Computed values

We ran r²SCAN on FeCoRuGe (iron cobalt ruthenium germanide) (space group P3m1) (P3m1 ordered phase, 67% dissimilar pairs) and found that its V/N is 12.5 Å3/atom.
When cobalt diffusing interstitially in hexagonal La₂O₃ (q = 0, unpaired electrons: 1) is calculated with HSE, the energy barrier for migration within the (0 0 1) plane is 0.70 eV.
When intermetallic Ti₂Ta₂In (space group I4/mmm) is calculated with r²SCAN, the room-temperature resistivity is 31.0 micro-ohm cm.
When Rb₂PbCl₆ (rubidium lead chloride) (space group Fm3̄m) is calculated with r2SCAN and r2SCAN+rVV10, the ε_inf is 3.17, the ionic part of the relative permittivity is 3.46, the RI is 1.78, the linear birefringence is 0.000, the reflectivity below the band gap is 0.079 and the electronic dipole polarizability is 26.1 Å³ per formula unit.
We ran GGA-PBEsol on BaMnWO₆ (barium manganese tungsten oxide) (space group P312) (+2% uniaxial strain parallel to [112̄0]) and found that its V/N is 14.3 Å3/atom.
We ran r²SCAN on Ni₅B₁₆ (nickel boride) (space group Pmma) and found that its plasma frequency ωp is 2.82 eV, its square root of the mean-square Fermi velocity is 3.08 ×10⁵ m/s, its ρ0λ product is 20.2 ×10⁻¹⁶ Ω m², its lowest plasma frequency ωp is 1.99 eV, its maximum plasma frequency is 3.61 eV and its resistivity–mean free path product along the best axis is 12.3 ×10⁻¹⁶ Ω m².
When MgSb₂O₆ (001) [P4₂/mnm] covered by CaF₂ (111) [Fm3̄m] is calculated with r2SCAN+rVV10, the ideal work of separation (W_sep) is 1.04 J m-2, the shortest nearest-neighbor distance across the interface is 2.05 Å and the interface dipole barrier is -0.738 eV.
We ran r²SCAN on intermetallic Mg₃Pd₄Sn (space group I4/mmm) and found that its absorptive part ε2 of the interband dielectric function averaged from 800 to 2500 nm is 17.
We ran r2SCAN+rVV10 on SrNiC (space group P4/nmm) and found that its number of interstitial electrons per formula unit is 0.14.
When Y3RuPd2 (space group P4/mmm) is calculated with r²SCAN, the ε2 at 0.5 eV excluding the intraband (Drude) term is 39, the ε2 at 0.75 eV excluding the intraband (Drude) term is 42, the ε2 at 1 eV excluding the intraband (Drude) term is 36, the ε2 at 1.25 eV excluding the intraband (Drude) term is 29, the ε2 at 1.5 eV excluding the intraband (Drude) term is 18 and the ε2 at 2 eV excluding the intraband (Drude) term is 13.
We ran r²SCAN on Gd2Mg2O5 (space group P-3m1) and found that its V/N is 13.0 Å3/atom.
We ran r²SCAN on intermetallic Ti₅Mo (space group P4/mmm) and found that its wavelength at the reflectance minimum is 520 nm and its dip reflectance is 47 %.
When intermetallic Sr₄Cd₅La (space group P4/mmm) is calculated with GGA-PBEsol, the lowest optical-branch frequency at the BZ center (negative for an imaginary mode) is 33.20 cm-1.
When Y₂Pt₆B (yttrium platinum boride) (space group Fm3̄m) is calculated with r2SCAN+rVV10, the formation enthalpy is -1.04 eV/atom.
We ran r2SCAN + spin-orbit coupling on conduction electrons in Ag₂AlBO₄ (space group I4̄) and found that its Seebeck coefficient S at T = 600 K and doping concentration 1e+18 cm⁻³ is -467 μV K⁻¹, its Seebeck coefficient S at T = 600 K and doping concentration 1e+19 cm⁻³ is -272 μV K⁻¹ and its Seebeck coefficient S at T = 600 K and doping concentration 1e+20 cm⁻³ is -106 μV K⁻¹.
When β-O₂Se (space group Pmc2₁) (biaxially strained by -0.8% in the (001) plane) is calculated with r2SCAN+D3(BJ), the distance from O to its farthest first-shell neighbor is 1.804 Å.